Simulation summary

r²SCAN gives Li2CuScO4 in I-4m2 a largest spin moment within a sphere of 0.71 μB.
r²SCAN predicts that Ga4AlP3As2 in R3m (+3% biaxial strain in the (10-10) plane, other dimensions held) has a lowest optical phonon at the zone centre (negative if imaginary) of 50.19 cm⁻¹.
r2SCAN + SOC gives valence-band holes in Bi$_2$Si$_3$O$_9$ in No. 176 a Seebeck coefficient at 300 K (doping 1e+18 per cm³) of 586 μV/K, a Seebeck coefficient at 300 K (doping 1e+19 per cm³) of 388 μV/K, a Seebeck coefficient at 300 K (doping 1e+20 per cm³) of 200 μV/K and a Seebeck coefficient at 300 K (doping 1e+21 per cm³) of 69 μV/K.
r2SCAN+U+rVV10 predicts that InCrSbF$_6$ in No. 1 has a field gradient Vzz (In) of -7.58 ×10²¹ V/m², a field gradient's asymmetry (In) of 0.25, a quadrupole coupling size (In) of 142 MHz, a highest NQR line (In) of 23.5 MHz, a field gradient Vzz (Cr) of 1.16 ×10²¹ V/m² and a field gradient's asymmetry (Cr) of 0.73.
r2SCAN+rVV10 with HSE06 band edges gives a WSe$_2$(0001)/LaCuOS(001) heterostructure a valence offset (film less substrate) of -0.48 eV and a conduction offset (film less substrate) of -1.92 eV.
r²SCAN predicts that MgGa2Se4 in P-42m has a volume of 25 Å³/atom.
PET-MAD-S 1.6 (machine-learned potential) predicts that HgZn4Te5 in R3m (+2% uniaxial strain along [0001]) has a volume of 30 Å³/atom.
r²SCAN predicts that Sr$_4$GeP in No. 123 (remark: metallic, and in good metals electrons carry most of the heat) has a bulk over shear modulus of 1.72, a longitudinal sound speed of 4.07 km/s, a transverse sound speed of 2.33 km/s, a mean sound speed of 2.59 km/s, a Debye temperature of 237 K and a minimum lattice thermal conductivity of 0.46 W/(m K).
r2SCAN+rVV10 predicts that Sr$_2$CaLaTe$_4$ in No. 10 has a daylight through a 10 nm film of 89 %, a width of hyperbolic range of 0.00 eV and a mean interband ε2 from 800 to 2500 nm of 0.96.
r2SCAN+U+rVV10 gives Cs$_2$InVI$_6$ in No. 12 a calculated band gap of 0.3 eV.
r2SCAN+U gives PbCuAs$_2$O$_7$ in No. 14 an electrons per atom (filled shells, As 4s) of 0.5, a band centre from the valence band top (filled shells, As 4s) of -8.91 eV, an electrons per atom (filled shells, As 4p) of 1.2, a band centre from the valence band top (filled shells, As 4p) of -5.04 eV, an electrons per atom (filled shells, O 2p) of 5.0 and a band centre from the valence band top (filled shells, O 2p) of -2.78 eV.
r²SCAN predicts that a chemically disordered alloy of ScPd$_2$Sn$_{0.75}$Al$_{0.25}$ in No. 225 has a volume of 17 Å³/atom.